DFT results

## W5NbAl2 [P-4m2, #115]
r2SCAN+SOC results
cell volume V: 125.2 Å³
number of formula units Z: 1
volume per atom: 15.65 Å³

## TiNb3C4 [Pm-3m, #221]
r2SCAN results
cell volume V (8 atoms): 87.98 Å³

## MgSe (magnesium selenide) [Pa-3, #205]
r2SCAN results
cell volume V (16 atoms): 387.2 Å³

## LaZn2Ga3 [P6/mmm, #191]
OFR2 results
cell volume V (6 atoms): 110.4 Å³
volume per atom: 18.40 Å³